Calculated properties

Task: estimate the PET-OMat-S (machine-learned potential) result for Fe3N [P6322].
Answer: cell volume V (8 atoms) 80.79 Å³

Q: What does PBEsol give for intermetallic W2IrPt [Cmmm]?
A: The cell volume is 119.2 Å³ and the number of atoms in the cell is 8.

Task: estimate the r²SCAN+U result for HfV2O6 (hafnium vanadium oxide) [C2/m].
Answer: conventional cell volume (18 atoms) 245.0 Å³ and volume per atom 13.61 Å³

Q: What does PBEsol give for CsSc2OTe2 [P4/mmm]?
A: The cell volume is 159.4 Å³ and the number of atoms in the cell is 6.

Q: What does PET-MAD-S 1.6 (machine-learned potential) give for Sn3Si5 [P3m1]?
A: The volume of the conventional unit cell is 201.2 Å³, the number of formula units Z is 1 and the volume per atom is 25.14 Å³.

Q: What does PET-OMAD-S (machine-learned potential) give for CaCd2C3N6 [C2/m]?
A: The cell volume V (Z = 2) is 321.6 Å³.

Task: estimate the MACE-MPA-0 (machine-learned potential) result for CaAg2GeO4 [I-42m].
Answer: conventional cell volume 257.7 Å³ and number of atoms in the cell 16

Q: What does HSE06 give for intermetallic MgScNi4 [F-43m]?
A: The conventional cell volume (Z = 4) is 313.8 Å³.

Q: What does AM05 give for hafnium(IV) oxide (HfO2) [C2/m]?
A: The volume of the unit cell (24 atoms) is 344.7 Å³.

Task: estimate the r2SCAN result for Th2Tc3Ga [Cmcm].
Answer: cell volume (Z = 4) 467.3 Å³

Q: What does PBE give for B1 indium mononitride?
A: The conventional cell volume is 106.1 Å³ and the number of atoms in the cell is 8.

Q: What does r2SCAN give for ThIrGe2 (thorium iridium germanide) [Cmcm]?
A: The volume of the unit cell (16 atoms) is 321.9 Å³ and the volume per atom is 20.12 Å³.

Q: What does r2SCAN give for Mo2GaC MAX phase [P63/mmc]?
A: The unit cell volume (8 atoms) is 105.9 Å³.

Q: What does PBEsol give for rock-salt gadolinium(III) nitride?
A: The cell volume (8 atoms) is 119.4 Å³.

Task: estimate the r2SCAN result for CaPd2AuAs [P4/nmm].
Answer: unit cell volume 192.4 Å³, number of formula units Z 2 and volume per atom 19.24 Å³

Q: What does LDA give for HfPt2Ni [P4/mmm]?
A: The volume of the conventional unit cell is 57.49 Å³ and the number of atoms in the cell is 4.